Simulation summary

rock salt ScN (Fm-3m) by DFT-PBEsol -> unit cell volume 89.34 Å³, number of formula units Z 4, volume per atom 11.17 Å³
C15 YFe2 (Fd-3m) by HSEsol -> unit cell volume 408.2 Å³, number of atoms in the cell 24